r2SCAN+rVV10 predicts that ordered YInSe0.5S1.5 [P3m1] has a distance to the next valence band of 1.13 eV.
r²SCAN predicts that SrPdZrS3 [P21/m] has a mean Bader charge (Sr) of 1.52 e, a mean Bader charge (Pd) of -0.12 e, a mean Bader charge (Zr) of 2.07 e and a mean Bader charge (S) of -1.16 e.
r²SCAN gives La2Zn6Si3 [P-62m] an interband ε2 (3 eV) of 22 and an interband ε2 (5 eV) of 8.4.
r2SCAN+U predicts that CaMnSbO6 [P-31c] (at T = 600 K) has a cubic forces at classical thermal displacements percent of harmonic of 27, a four phonon percent of heat carrying phonons scattering of 8 and a tunnelling percent of conductivity of 13.
r²SCAN predicts that a neutral vacancy on the tantalum sublattice in TaWSi4 [C2/m] (supercell of 36 atoms) has a mean outward shift of the defect site's first shell of neighbours of -0.064 Å and a largest shift of a host atom of 0.138 Å.
r2SCAN+rVV10 predicts that RbBiCdSe3 [P21/m] has an electrons per atom (filled shells, Rb 4p) of 6.0, a band centre from the valence band top (filled shells, Rb 4p) of -10.45 eV, an electrons per atom (filled shells, Bi 6s) of 2.0, a band centre from the valence band top (filled shells, Bi 6s) of -9.81 eV, an electrons per atom (filled shells, Bi 6p) of 2.3 and an electrons per atom (filled shells, Cd 4d) of 10.
r²SCAN gives AgMn2InTe4 [I-42m] a Neel temperature of 130 K, a mean field temperature of 201 K, a Curie Weiss temperature of -236 K, a magnon bandwidth of 22 meV, a fastest magnon speed of 11 km/s and a slowest magnon speed of 6.0 km/s.
r2SCAN+U gives LiVO2 [C2/m] a density of 4.17 g/cm³ and an energy above competing phases of -26 meV/atom. In the lab, LiVO2 (R-3m) shows a density of 4.4 g/cm³.
r²SCAN predicts that La2Pd6Si [Immm] has a mean interband ε2 from 800 to 2500 nm of 38.
HSE06 + SOC predicts that holes in CaCl2·2H2O [Pbcn] has a Seebeck coefficient at 300 K (doping 1e+18 per cm³) of 785 μV/K, a Seebeck coefficient at 300 K (doping 1e+19 per cm³) of 586 μV/K, a Seebeck coefficient at 300 K (doping 1e+20 per cm³) of 388 μV/K and a Seebeck coefficient at 300 K (doping 1e+21 per cm³) of 190 μV/K.
r²SCAN predicts that TbCrMo5S8 [P1] has a volume of 18 Å³ per atom.
Meep, on r2SCAN predicts that Zr5BN4 [I4/m] has a wire grid's extinction ratio at 365 nm of 13.9 dB and a wire grid's transmittance at 365 nm of 69 %.
GGA-PBEsol gives RuIr3 [Cmmm] a volume of 14 Å³ per atom.
HSE gives IrPTe [P213] a lowest optical phonon at the zone centre (negative if imaginary) of 114.0 cm⁻¹.
r²SCAN predicts that TiW2Ge2 [P4/mbm] has a volume of 16 Å³ per atom.
PET-OMat-S (machine-learned potential) gives KIn2TiCl6 [R3] a volume of 31 Å³ per atom.
r²SCAN predicts that ScFe4P12 [Im-3] has a wavelength (dip in reflectance) of 610 nm and a reflectance (dip in reflectance) of 43 %.
HSE06 + SOC gives n-type carriers in Ga2MoO6 [P42/mnm] a Seebeck coefficient at 300 K (doping 1e+18 per cm³) of -467 μV/K, a Seebeck coefficient at 300 K (doping 1e+19 per cm³) of -273 μV/K, a Seebeck coefficient at 300 K (doping 1e+20 per cm³) of -106 μV/K and a Seebeck coefficient at 300 K (doping 1e+21 per cm³) of -29 μV/K.
r2SCAN+rVV10 predicts that TlS [R-3m] has a mean Bader charge (Tl) of 0.81 e and a mean Bader charge (S) of -0.81 e.
r2SCAN+rVV10 gives Y6PTe5 [C2/m] a plasma frequency of 2.33 eV, a rms Fermi velocity of 3.43 ×10⁵ m/s, a resistivity times mean free path of 33.0 ×10⁻¹⁶ Ω m², a lowest plasma frequency of 2.13 eV, a highest plasma frequency of 2.62 eV and a resistivity times mean free path along best axis of 26.9 ×10⁻¹⁶ Ω m².
r²SCAN gives ordered TiTa0.5Nb1.5 [P-1] a computed band gap with spin-orbit coupling of 0.00 eV.
r2SCAN+rVV10 with HSE06 band edges predicts that N on S's site in Bi2TeS2 [R3m] (site 3a at 0 0 0.83, in the growth that favours it most) has a formation energy with Fermi level at valence band top (charge +3) of 2.44 eV, a formation energy with Fermi level at valence band top (charge +2) of 2.92 eV, a formation energy with Fermi level at valence band top (charge +1) of 3.41 eV and a formation energy with Fermi level at valence band top (charge -1) of 3.57 eV.
r²SCAN gives the (20-1) surface of monoclinic GaAlO3 [C2/m] (ending in Ga over O, from the bulk band edges) a surface ionization energy of 8.2 eV.
r²SCAN gives Ti4GaSnN2 [P-6m2] an electrons per atom (filled shells, Ti 3d) of 2.8, a band centre from the Fermi level (filled shells, Ti 3d) of -2.67 eV, an electrons per atom (filled shells, Ga 4s) of 1.2, a band centre from the Fermi level (filled shells, Ga 4s) of -6.34 eV, an electrons per atom (filled shells, Ga 4p) of 2.3 and a band centre from the Fermi level (filled shells, Ga 4p) of -2.91 eV.
r²SCAN gives Ti4InSn [C2/m] a states at Fermi level with spin-orbit coupling of 0.64 per eV per atom.
PET-OMAD-S+D3(BJ) (machine-learned potential) gives HfSnS4 [P-3m1] (+1% biaxial strain parallel to (0001)) a volume of 21 Å³ per atom.
r2SCAN shifted to the HSE06 gap predicts that AgCuCd2F8 [P-1] has a refractive index at long wavelengths of 1.65, an electronic permittivity of 2.71, a refractive index at 589 nm of 1.68, a birefringence at long wavelengths of 0.156, a birefringence at 589 nm of 0.181 and a Abbe number of 25.
r²SCAN gives Nb2O(PO4)2 [Cmce] a mean Bader basin volume (Nb) of 10.2 Å³, a mean Bader basin volume (P) of 2.8 Å³ and a mean Bader basin volume (O) of 15.0 Å³.
r2SCAN + SOC predicts that RbNa8Ga3P6 [Pnma] has a valence spin splitting of 0.00 meV, a valence spin splitting coefficient α of 0.00 eV Å, a conduction spin splitting of 0.00 meV and a conduction spin splitting coefficient α of 0.00 eV Å.
r2SCAN+rVV10 gives TlAgTiTe3 [P21/m] a quadrupole coupling size (Ti) of 13.6 MHz and a highest NQR line (Ti) of 2.91 MHz.
GGA-PBEsol predicts that Cr3C [Immm] has a volume of 10 Å³ per atom.
PBEsol+SOC predicts that Ta8MnFeP2 [P422] ((1,1) superlattice) has a computed band gap of 0.0 eV.